DFT results

We ran PET-MAD-S 1.6 (machine-learned potential) on Zr2TiZn [P4_2/mmc, tetragonal] and found that its Hill shear modulus is 40.29 GPa, its VRH Young's modulus is 105.6 GPa, its elastic constant C11 is 160.8 GPa, its elastic constant C12 is 60.05 GPa, its elastic constant C13 is 59.56 GPa and its elastic constant C33 is 153.8 GPa. When the (11-3) surface plane of Ta8Nb3W2 [P-1, triclinic] is calculated with DFT (r2SCAN), the workfunction is 4.76 eV. When orthorhombic InS(100) covered by AlB2-type ThNi2(10-11) is calculated with r2SCAN+rVV10, the d_min (film–substrate) is 2.20 angstrom and the interface dipole Δ is -1.92 eV. When ScZr2Ni3Al3 [Amm2] is calculated with DFT (r2SCAN), the minimum Ni–Al interatomic distance is 2.43 angstrom, the minimum Zr–Ni interatomic distance is 2.69 angstrom and the minimum Sc–Ni interatomic distance is 2.72 angstrom. We ran DFT (r2SCAN) on a random alloy of V5S2Se2 [I4/m] (remark: The cell didn't keep the structure that is given, since the atoms of one kind of site moved 0.16 Å together, so its values are those of a distorted form) and found that its average magnitude of the local V spin moment (atomic spheres) is 1.84 Bohr magnetons. We ran r2SCAN+rVV10 on Bi4SiSe7 [P-3m1, trigonal] and found that its average Bader volume per Bi atom is 24.1 Å3, its average Bader volume per Si atom is 17.2 Å3 and its average Bader volume per Se atom is 31.0 Å3. When Cr substituting for Mn (next to 4 Co and 4 Mn) in inverse Heusler Mn2CoGa [F-43m] (1 in 16) is calculated with DFT (PBEsol) (remark: doubtful), the ΔE_sub is 0.32 eV. When Sr4YIn5 [P4/mmm, tetragonal] is calculated with DFT (r2SCAN), the shear modulus is 20.8 GPa, the Young's modulus is 52.2 GPa, the transverse contraction ratio is 0.25, the density is 5.28 g/cc, the bulk modulus −V(∂P/∂V) is 35.3 GPa and the universal anisotropy is 2.1. When Cl on O's site in Er2Ge2O7 [P41212] (site 8b at 0.06 0.66 0.18, in the growth that favours it most) is calculated with r2SCAN with HSE06 band edges, the formation energy with the Fermi level at midgap is 1.35 eV. When TmAuTe2 [P-3m1, trigonal] is calculated with r2SCAN+rVV10 (remark: 4f moments left out), the total magnetic moment per atom is 0.00 μ_B/atom. When the TaSi2(11−21)–TiN(001) interface is calculated with r2SCAN+rVV10, the W_sep is 2.06 J m-2, the adhesion energy Wad (capped at twice the metal's surface energy) is 2.06 J m-2, the θc is 81 ° and the interface distance d_int is 2.05 angstrom. When BaYInO4 [P21/c] (at 600 K) is calculated with DFT (r2SCAN), the phonon frequency at which cumulative κ_lat reaches 50% of the total is 42 cm⁻¹ and the phonon frequency at which cumulative κ_lat reaches 90% of the total is 158 cm⁻¹. When NiPt4Zn5 [P4/mmm] is calculated with DFT (r2SCAN), the ⟨ε2^inter⟩ (800–2500 nm) is 20. When Ag12AlSn3 [P4/mmm] is calculated with DFT (r2SCAN), the Ag 4d contribution to N(EF) in states per eV per Ag atom is 0.052, the Al 3p contribution to N(EF) in states per eV per Al atom is 0.53, the Sn 5s contribution to N(EF) in states per eV per Sn atom is 0.094 and the Sn 5p contribution to N(EF) in states per eV per Sn atom is 0.60. When Sr2Au2Al [C2/m, monoclinic] is calculated with DFT (r2SCAN), the shear modulus is 13.6 GPa, the Young's modulus is 36.7 GPa, the transverse contraction ratio is 0.35, the density is 7.42 g/cc, the bulk modulus −V(∂P/∂V) is 39.6 GPa and the universal anisotropy is 1.7. When Ag3NpF8 [I4/mmm] is calculated with hybrid DFT (HSE06), the calculated direct band gap is 0.94 eV. We ran DFT (r2SCAN) on Zr5Sn4 [P6_3/mcm, hexagonal] and found that its shear modulus is 68.3 GPa, its Young's modulus is 170 GPa, its transverse contraction ratio is 0.24, its density is 7.69 g/cc, its bulk modulus −V(∂P/∂V) is 111 GPa and its universal anisotropy is 0.03. We ran r2SCAN+rVV10 on the point defect V_{W}^× in W2Se3S [P-6m2, hexagonal] (1a site (0, 0, 0), W-rich conditions) and found that its E_f is 5.53 eV. When the (0001) surface plane of Gd2Os3Al [P6_3/mmc, hexagonal] is calculated with DFT (r2SCAN), the workfunction is 2.98 eV. We ran DFT (r2SCAN) on PbAs2O6 [P-31m, trigonal] and found that its mass-specific isochoric heat capacity at 298 K is 0.353 J/(g K). We ran r2SCAN+rVV10 shifted to the HSE06 gap on Ba2CaAl2Sb4 [C2/m] and found that its index of refraction at 589 nm almost perpendicular to the ab-plane is 3.43, its RI at 589 nm (along b) is 3.79 and its index of refraction at 589 nm along a principal axis tilted 7° from a is 3.89. When BaAg2GeSeS3 [P1, triclinic] is calculated with hybrid DFT (HSE06), the calculated direct band gap is 1.54 eV and the calculated band gap with SOC is 1.45 eV. When tetragonal K2HgO2(001) covered by orthorhombic Sb2S3(100) is calculated with r2SCAN+rVV10, the W_sep is 0.214 J m-2, the d_min (film–substrate) is 3.30 angstrom and the interface dipole Δ is 0.954 eV. We ran r2SCAN+rVV10 on C10H18CoN2O8 [P21/c] and found that its elastic stiffness constant C11 is 35.0 GPa, its elastic stiffness constant C12 is 11.8 GPa, its elastic stiffness constant C13 is 17.9 GPa, its elastic stiffness constant C22 is 31.5 GPa, its elastic stiffness constant C23 is 14.0 GPa and its elastic stiffness constant C33 is 44.3 GPa.